DFT results

Compound  Space group  Theory  Result
tetragonal InZn₂Pd₅  I4/mmm  r²SCAN  energy above hull 0.0 meV/atom; cohesive energy 3.80 eV/atom; states at Fermi level 0.28 per eV per atom; unenhanced Sommerfeld coefficient 5.20 mJ/(mol K²); density 10.81 g/cm³
Sc5Rh4Pt  P4/mmm  r²SCAN  energy above hull 10 meV/atom; cohesive energy 5.87 eV/atom; states at Fermi level 0.41 per eV per atom; unenhanced Sommerfeld coefficient 9.6 mJ/(mol K²); density 8.23 g/cm³; formation energy with spin-orbit coupling -1.107 eV/atom
Heusler GaTiCo₂  -  r²SCAN  energy above hull 0.0 meV/atom; cohesive energy 4.75 eV/atom; states at Fermi level 0.26 per eV per atom; unenhanced Sommerfeld coefficient 2.44 mJ/(mol K²); density 7.94 g/cm³
FrAm2F8  C2/m  r²SCAN  energy above hull 0.0 meV/atom; states at Fermi level 0.90 per eV per atom; unenhanced Sommerfeld coefficient 23.3 mJ/(mol K²); density 7.82 g/cm³; formation energy with spin-orbit coupling -3.727 eV/atom
BaMg2Sn2  P4/nmm  r²SCAN  energy above hull 10 meV/atom; cohesive energy 2.96 eV/atom; states at Fermi level 0.22 per eV per atom; unenhanced Sommerfeld coefficient 2.60 mJ/(mol K²); density 4.81 g/cm³; formation energy with spin-orbit coupling -0.570 eV/atom
tetragonal AlGa₃Ir₄Y₂  P-4m2  r²SCAN  energy above hull 49 meV/atom; cohesive energy 5.74 eV/atom; states at Fermi level 0.40 per eV per atom; unenhanced Sommerfeld coefficient 9.5 mJ/(mol K²); density 10.97 g/cm³; formation energy with spin-orbit coupling -0.835 eV/atom
monoclinic Ga₂FeSc₈  C2/m  r²SCAN  energy above hull 66 meV/atom; cohesive energy 4.12 eV/atom; states at Fermi level 0.64 per eV per atom; unenhanced Sommerfeld coefficient 16.6 mJ/(mol K²); density 4.05 g/cm³
orthorhombic Al₂ZnCa₆  Immm  r²SCAN  energy above hull 77 meV/atom; cohesive energy 2.48 eV/atom; states at Fermi level 0.78 per eV per atom; unenhanced Sommerfeld coefficient 16.56 mJ/(mol K²); density 2.07 g/cm³
CaPt4In6  I-42m  r²SCAN  energy above hull 25 meV/atom; cohesive energy 4.24 eV/atom; states at Fermi level 0.45 per eV per atom; unenhanced Sommerfeld coefficient 11.7 mJ/(mol K²); density 10.26 g/cm³; formation energy with spin-orbit coupling -0.662 eV/atom
tetragonal Bi₂VTi₄  I4/mcm  r²SCAN  energy above hull 0.0 meV/atom; cohesive energy 4.21 eV/atom; states at Fermi level 0.85 per eV per atom; unenhanced Sommerfeld coefficient 14.07 mJ/(mol K²); density 7.64 g/cm³; formation energy with spin-orbit coupling -0.195 eV/atom
hexagonal Eu₄N₂BrCl  P-6m2  r²SCAN  energy above hull 2 meV/atom; cohesive energy 4.31 eV/atom; states at Fermi level 0.64 per eV per atom; unenhanced Sommerfeld coefficient 12.08 mJ/(mol K²); density 7.18 g/cm³
BaRhZn  P-6m2  r²SCAN  energy above hull 73 meV/atom; cohesive energy 3.31 eV/atom; states at Fermi level 0.35 per eV per atom; unenhanced Sommerfeld coefficient 2.46 mJ/(mol K²); density 6.68 g/cm³
tetragonal PdIrFe₂  P4/mmm  r²SCAN  energy above hull 13 meV/atom; cohesive energy 5.30 eV/atom; states at Fermi level 0.65 per eV per atom; unenhanced Sommerfeld coefficient 6.08 mJ/(mol K²); density 12.56 g/cm³; formation energy with spin-orbit coupling -0.160 eV/atom
hexagonal Pt₃Pd₃Mo  P6₃/m  r²SCAN  energy above hull 0.0 meV/atom; cohesive energy 5.20 eV/atom; states at Fermi level 0.65 per eV per atom; unenhanced Sommerfeld coefficient 10.71 mJ/(mol K²); density 15.77 g/cm³; formation energy with spin-orbit coupling -0.195 eV/atom
cubic Zn₃Sc₃N  Fd-3m  r²SCAN  energy above hull 0.0 meV/atom; cohesive energy 3.96 eV/atom; states at Fermi level 0.41 per eV per atom; unenhanced Sommerfeld coefficient 6.79 mJ/(mol K²); density 5.31 g/cm³
orthorhombic RuMg₂La  Pnma  r²SCAN  energy above hull 0.0 meV/atom; cohesive energy 3.63 eV/atom; states at Fermi level 0.43 per eV per atom; unenhanced Sommerfeld coefficient 4.08 mJ/(mol K²); density 5.10 g/cm³
La5Rh2Ga  I4/mcm  r²SCAN  energy above hull 21 meV/atom; cohesive energy 4.79 eV/atom; states at Fermi level 0.94 per eV per atom; unenhanced Sommerfeld coefficient 17.68 mJ/(mol K²); density 7.23 g/cm³
tetragonal CuPd₂Y  I4/mmm  r²SCAN  energy above hull 84 meV/atom; cohesive energy 4.67 eV/atom; states at Fermi level 0.28 per eV per atom; unenhanced Sommerfeld coefficient 2.60 mJ/(mol K²); density 8.98 g/cm³
orthorhombic Hf₅Sb₃  Pnma  r²SCAN  energy above hull 20 meV/atom; cohesive energy 5.47 eV/atom; states at Fermi level 0.63 per eV per atom; unenhanced Sommerfeld coefficient 11.84 mJ/(mol K²); density 11.92 g/cm³; formation energy with spin-orbit coupling -0.542 eV/atom
triclinic Zn₂Cu₈Mn  P-1  r²SCAN  energy above hull 19 meV/atom; cohesive energy 3.45 eV/atom; states at Fermi level 0.27 per eV per atom; unenhanced Sommerfeld coefficient 7.0 mJ/(mol K²); density 8.67 g/cm³
HfZrFe10  Pmmm  r²SCAN  energy above hull 101 meV/atom; cohesive energy 4.91 eV/atom; states at Fermi level 0.48 per eV per atom; unenhanced Sommerfeld coefficient 13.6 mJ/(mol K²); density 8.32 g/cm³; formation energy with spin-orbit coupling -0.022 eV/atom
Y8CP3Se3  R-3m  r²SCAN  energy above hull 42 meV/atom; cohesive energy 5.57 eV/atom; states at Fermi level 0.44 per eV per atom; unenhanced Sommerfeld coefficient 15.5 mJ/(mol K²); density 4.84 g/cm³
monoclinic Al₂Ga₄La₃  C2/m  r²SCAN  energy above hull 2 meV/atom; cohesive energy 4.10 eV/atom; states at Fermi level 0.47 per eV per atom; unenhanced Sommerfeld coefficient 10.08 mJ/(mol K²); density 5.66 g/cm³
hexagonal La₁₀Sb₃Te₃  P-62m  r2SCAN+rVV10  energy above hull 31 meV/atom; cohesive energy 4.91 eV/atom; states at Fermi level 0.70 per eV per atom; unenhanced Sommerfeld coefficient 26.4 mJ/(mol K²); density 6.87 g/cm³; formation energy with spin-orbit coupling -1.274 eV/atom